Simulation summary

formula, space group, functional, result
Ag2 F6 Te1, R-3, r2SCAN+D3(BJ), "cell volume (hexagonal axes, Z = 3) 398.9 Å³; volume per atom 14.78 Å³"
CuInCl4 (copper indium chloride), R-3m, PET-OMat-S+D3(BJ) (machine-learned potential), "cell volume (hexagonal axes, Z = 3) 409.7 Å³"
NaCl-type SrO, -, r2SCAN+rVV10, cell volume 135.9 Å³; number of formula units Z 4; volume per atom 16.99 Å³
Ag3AlGa2O6, C2/m, LDA, cell volume 269.8 Å³; number of atoms in the cell 24
BaCu2P4 (barium copper phosphide), I4/mmm, rMS-RPBEl, cell volume (Z = 2) 268.2 Å³; volume per atom 19.15 Å³
CsTlIn2I4 (cesium thallium indium iodide), P2/m, AM05, cell volume 370.3 Å³; number of formula units Z 1
Ga1 Ge1 H1 Sr1, P3m1, PET-OMAD-S (machine-learned potential), cell volume (Z = 1) 74.19 Å³; volume per atom 18.55 Å³
Br1 I3 Ta1, Cm, r2SCAN+rVV10, cell volume (20 atoms) 694.6 Å³; volume per atom 34.73 Å³